Calculated properties

FrCrN2 (Fd-3m)
functional: r²SCAN
unit cell volume: 564.5 Å³
number of formula units Z: 8

ScAg2 (I4/mmm)
functional: GGA-PBEsol
unit cell volume: 108.1 Å³
number of atoms in the cell: 6
volume per atom: 18.01 Å³

KMo2O6 (P4/m)
functional: r2SCAN+U
volume of the unit cell (Z = 5): 581.0 Å³

Pt7Zn2 (P-31m)
functional: HSE
unit cell volume (9 atoms): 133.2 Å³

BaReO4 (I41/a)
functional: r²SCAN
unit cell volume (Z = 4): 407.5 Å³

rutile SnO2 (P42/mnm)
functional: SevenNet-0 (machine-learned potential)
unit-cell volume (6 atoms): 75.59 Å³

Sn2SSe (P4/mmm)
functional: r²SCAN
volume of the conventional unit cell: 103.8 Å³
number of formula units Z: 1
volume per atom: 25.96 Å³

Ta3TiC2Sn2 (P3m1)
functional: TM
unit cell volume (Z = 1): 121.7 Å³

Rb2MgSnO4 (I-4)
functional: HSE
unit cell volume (Z = 2): 294.1 Å³

NiAs-type AuSn
functional: GGA-PBEsol
cell volume (Z = 2): 90.24 Å³
volume per atom: 22.56 Å³

Mg2SnGeO6 (R3)
functional: MACE-MPA-0 (machine-learned potential)
cell volume V (hexagonal axes): 327.1 Å³
number of formula units Z: 3

AgYO2 (P63/mmc)
functional: GGA-PBEsol
volume of the unit cell (Z = 2): 129.1 Å³